DFT (r2SCAN) run on Zr4Co4Ge7 (space group I4/mmm) finished: formation enthalpy = -0.56 eV/atom
r2SCAN+rVV10 run on Fm-3m Au(110) on Cc Cu2SiS3(010) (remark: this method failed a lab check: work of separation) finished: work of separation (WoS) = 1.26 J m-2